Calculations on GaTa2V2Se8 (space group Imm2) with r²SCAN yield a Ga 4s orbital occupancy per atom of 1.1, an occupied Ga 4s band centre relative to the VBM of -7.82 eV, a Ga 4p orbital occupancy per atom of 1.7, a Ta 5d orbital occupancy per atom of 3.8, a V 3d orbital occupancy per atom of 3.8 and an occupied V 3d band centre relative to the VBM of -1.53 eV.
With r²SCAN+U, we obtain for K₃ZnMn₂F₉ (space group P3̄m1, trigonal) an energy above the convex hull of 2 meV/atom and a density of 3.61 g/cm3.
Calculations on a pair made of S substituting for O and Ta substituting for Hf (SO–TaHf) in monoclinic HfO₂ with r²SCAN (remark: a level of S_O–Ta_Hf may be missing) yield a metastable (3+/4+) thermodynamic transition level above the valence band edge of 0.05 eV, a metastable (2+/3+) thermodynamic transition level above the valence band edge of 1.30 eV and a metastable (1+/2+) thermodynamic transition level above the valence band edge of 0.60 eV.
Calculations on Bi₂(SO₄)₃ (space group C2/c, monoclinic) with r²SCAN yield an energy spacing of the two uppermost valence bands of 0.07 eV.
Calculations on Sr3ZrF10 (space group Cmcm) with r²SCAN yield a me* along c of 5.2 m₀, an electron effective mass along [010] of 26 m₀ and a me* along a of 35 m₀.
With r²SCAN, we obtain for glassy In–Zn–Al–O (16.4 at.% In, 16 at.% Zn, 10.8 at.% Al and 56.8 at.% O) (remark: a learned potential made the glass) a static relative permittivity of 12.187.
With SCAN+rVV10, we obtain for Y2IrSi2 (space group P4/mbm) a near-Fermi-level density of states (DOS, window half-width ≈ 0.2 eV) of 0.472 states/eV per atom.
With r²SCAN, we obtain for rock-salt BaO a slope of the CB edge energy vs. temperature at room temperature in a fixed cell of 0.12 meV/K, a zero-point shift ΔE_CBM excluding lattice expansion of -103 meV and a CBM renormalization at room temperature without thermal expansion of -60 meV.
Calculations on MoFe₂Ni (space group I4̄m2, tetragonal) with r²SCAN+SOC yield an orbital moment per Ni atom (M ∥ c) of -0.002 μ_B and an orbital contribution to the Ni magnetic moment with spins oriented along the a axis of 0.008 μ_B.
With PBEsol, we obtain for BiSbO₄ (space group P1, triclinic) an average electronic part of the relative permittivity of 6.556 and a n∞ (orientational average) of 2.560.
With PET-OMAD-S+D3(BJ) (machine-learned potential), we obtain for LuScTe₂BrCl (space group Pmm2, orthorhombic) a minimum optical phonon frequency ω_min at the Γ point (imaginary modes negative) of 34.48 cm-1.
With r²SCAN, we obtain for CuCoSe₄ (space group P2₁/c, monoclinic) an elastic shear modulus of 43.6 GPa, an elastic modulus (E) of 111 GPa, a Poisson ratio of 0.28, a density of 6.77 g/cm3, a bulk modulus B of 82.1 GPa and an elastic anisotropy (universal index) of 0.10.
With r²SCAN+rVV10, we obtain for K6MnTe4 (space group P63mc) an elastic shear modulus of 8.0 GPa, an elastic modulus (E) of 20.8 GPa, a Poisson ratio of 0.30, a density of 3.11 g/cm3, a bulk modulus B of 16.2 GPa and an elastic anisotropy (universal index) of 0.69.
Calculations on MoC₄O₄F₆ (space group P1̄, triclinic) with r²SCAN+U+rVV10 yield a mean phonon frequency ⟨ω⟩ for Mo atoms of 189 cm-1, a mean phonon frequency ⟨ω⟩ for C atoms of 995 cm-1, a mean phonon frequency ⟨ω⟩ for O atoms of 530 cm-1 and a mean phonon frequency ⟨ω⟩ for F atoms of 383 cm-1.
Calculations on Pd substituting for Si (PdSi) in Heusler Co₂FeSi (site fraction 1/8) with PBEsol yield a total magnetic moment per cell of 41.53 μ_B and a max. atomic spin moment ms of 2.741 μ_B.
With r²SCAN+rVV10, we obtain for 1L-SnSe₂/1L-Bi₂Te₂S a binding energy Eb of 13.50 meV Å⁻², a vdW gap width of 3.583 Å and an interface dipole of 0.068 eV.
With r²SCAN, we obtain for a (001)-oriented surface of orthorhombic Ba₂SiO₄ (space group Pnma, orthorhombic) a surface energy σ of 0.65 J/m².
With LDA, we obtain for CsKAs₃ (space group Fmmm, orthorhombic) a formation energy from the elements of -0.48 eV/atom.
Calculations on Ge3Si (space group Pmma) (+3% biaxial strain in the (010) plane) with r²SCAN yield a minimum optical phonon frequency ω_min at the Γ point (imaginary modes negative) of 75.47 cm-1.
With r²SCAN+rVV10, we obtain for 1L-MgCl₂/1L-WSi₂N₄ a binding energy Eb of 13.6 meV Å⁻², a vdW gap width of 3.38 Å and an interface dipole of -0.00941 eV.
Calculations on a 2D sheet of ZnMoF₆ (space group C2/m, monoclinic) (2-layer stack) with rVV10 yield a cleaving energy of 0.31 J/m².
With r²SCAN, we obtain for G-phase Hf₆Co₁₆Ge₇ (remark: metallic, and in good metals electrons carry most of the heat) a Pugh's ductility index (B/G) of 1.74, a longitudinal sound velocity of 5.48 km/s, a speed of sound (transverse waves) of 3.13 km/s, an average speed of sound of 3.48 km/s, a Debye temperature of 439 K and a lower limit of lattice thermal conductivity of 1.2 W/m·K.
With HSE06, we obtain for Cs₂MnSiSe₄ (space group Fddd, orthorhombic) a calculated Eg (direct) of 3.27 eV.
Calculations on SrRhNiSb₂ (space group P4/nmm, tetragonal) with mBEEF (remark: doubtful: it includes the strain energy of another functional's geometry) yield a formation energy from the elements of -0.74 eV/atom.
Calculations on ZrIr (space group P21/m) with r²SCAN yield an ε2^inter(0.5 eV) of 29, an ε2^inter(0.75 eV) of 41, an ε2^inter(1 eV) of 40, an ε2^inter(1.25 eV) of 28, an ε2^inter(1.5 eV) of 24 and an ε2^inter(2 eV) of 22.
Calculations on Ta2Pt (space group Fmmm) with r²SCAN yield an electric field gradient (EFG) Vzz at tantalum nuclei of 3.28 ×10²¹ V/m², a Ta NQCC (absolute value) of 251 MHz and a highest Ta NQR frequency of 51.6 MHz.
With r²SCAN, we obtain for the (021) surface of MgTi2NbN4 (space group Cmmm) a surface energy σ of 1.29 J/m².
Calculations on Si₇C (space group P4̄3m, cubic) with r²SCAN yield a color coordinate L* of 66, a CIE a* of 0.00, a CIELAB yellow-blue coordinate b* of -5 and a chroma C* of 5.
Calculations on holes in Ba2BN2F (space group Pnma) with HSE06+SOC yield a Seebeck coefficient at 900 K and a carrier concentration of 1e+18 cm⁻³ of 771 μV K⁻¹, a Seebeck coefficient at 900 K and a carrier concentration of 1e+19 cm⁻³ of 572 μV K⁻¹, a Seebeck coefficient at 900 K and a carrier concentration of 1e+20 cm⁻³ of 376 μV K⁻¹ and a Seebeck coefficient at 900 K and a carrier concentration of 1e+21 cm⁻³ of 188 μV K⁻¹.
With PET-MAD-S 1.6 (machine-learned potential), we obtain for Cd₂Hg₂ZnSe₅ (space group Cm, monoclinic) a minimum optical phonon frequency ω_min at the Γ point (imaginary modes negative) of 20.97 cm-1.
With r²SCAN+rVV10, we obtain for Fm3̄m Ir(110) on top of R3̄m CuAlO₂(011̄2) (remark: this method failed a lab check: work of separation) a work of separation of 1.98 J/m².
With r²SCAN+rVV10 with HSE06 band edges, we obtain for the Pna2₁ MgSiN₂(100)/P3̄m1 ZrS₂(0001) heterojunction a VBM of MgSiN₂ relative to ZrS₂ of -0.244 eV and a CBM of MgSiN₂ relative to ZrS₂ of 3.67 eV.